Computed values

According to GGA-PBEsol, ScIn3Se6 (scandium indium selenide) in R3 has a cell volume V (hexagonal axes, Z = 3) of 750.3 Å³ and a volume per atom of 25.01 Å³.
According to GGA-PBEsol, La2Pt5Si2 (lanthanum platinum silicide) in P4/mmm has a conventional cell volume (Z = 1) of 163.2 Å³.
According to r²SCAN, intermetallic LuY2Pt in P2_1/c has a unit cell volume (16 atoms) of 433.0 Å³.
At the optB88-vdW level, cubic Laves phase Co2Ta shows a unit-cell volume of 302.2 Å³ and a number of atoms in the cell of 24.